Simulation summary

trigonal AgMg3Sb3 (space group P3m1) by r2SCAN+rVV10 → mass density 5.18 g/cm^3, E_hull (compound itself excluded from the hull) 41 meV/atom, crystal binding energy relative to isolated atoms 2.74 eV atom⁻¹, electronic DOS g(EF) 0.14 per eV per atom
tetragonal Zn4Mg2La (space group I4/mmm) by r²SCAN → optical reflectivity R at 450 nm 70 %, optical reflectivity R at 550 nm 75 %, optical reflectivity R at 633 nm 73 %, optical reflectivity R at 650 nm 72 %
Ba3Ca2Bi3 (space group P63/mcm) by r2SCAN+rVV10 → net μ_spin (SOC) 0.99 μB per formula unit
cubic Al2Zr3O (space group P4132), neutral vacancy on the O sublattice (VO), under oxygen-rich conditions by r²SCAN → unrelaxed E_form 6.39 eV, Δμ_tot 0.0 μB
monoclinic GaBa2LiSe4 (space group P21/m) by r2SCAN+rVV10 shifted to the HSE06 gap → RI at 589 nm (along b) 2.42, refractive index (589 nm, nearly ⊥ bc plane) 2.44, n(589 nm) at 3° from c 2.46
cubic AuRb2Cl (space group Fm-3m), in the Cs2AuCl lattice by LDA → calculated Eg 3.17 eV
monoclinic CoCaSrN2 (space group C2/m) by r²SCAN → electron effective mass 1.30 m_e
Hf3ZrO8 (space group P1) by r²SCAN → specific isochoric heat capacity cv at T = 298 K 0.299 J/g·K
Sc5GaN6 (space group Pmmm) by r²SCAN (remark: without LO-TO splitting) → highest phonon wavenumber at q = 0 (without LO–TO splitting) 680 1/cm
MnCo2Pt9 (space group P4/mmm) by r²SCAN → plasma energy 5.43 eV, Fermi velocity vF (rms) 4.66 ×10⁵ m/s, resistivity–mean free path product (ρλ) 8.80 ×10⁻¹⁶ Ω m², minimum plasma frequency 5.01 eV, maximum Drude plasma frequency 5.63 eV, figure of merit ρλ along the optimal transport axis 8.21 ×10⁻¹⁶ Ω m²
tetragonal AlInPSb (space group P-4m2) by r²SCAN → electron effective mass 0.14 m_e
trigonal HfCaBr6 (space group P-31m) by r2SCAN+rVV10 → electron effective mass 1.60 m_e
trigonal GaPd2Mg6 (space group P-3m1) by HSE06 → ΔHf -0.42 eV atom⁻¹
TlPmMgBr6 (space group P-31c) by HSE06 (remark: 4f levels left out) → calculated direct band gap 4.29 eV, bandgap calculated with spin–orbit coupling (SOC) 4.22 eV, calculated smallest same-k valence-to-conduction gap with SOC 4.22 eV
trigonal Ga2Zn2MgSr (space group P-3m1) by PBEsol → resistivity–mean free path product in the basal plane 14.24 10⁻¹⁶ Ω m², ρλ figure of merit for c-axis transport 16.96 10⁻¹⁶ Ω m², VRH Poisson's ratio 0.257, longitudinal wave speed cL in a polycrystal 4.283 km s⁻¹, transverse acoustic velocity vT in polycrystalline form 2.451 km s⁻¹, ΘD (elastic) 298.0 K
CuSeS (space group Pmn21) by r²SCAN → mean atomic volume 17.9 Å3/atom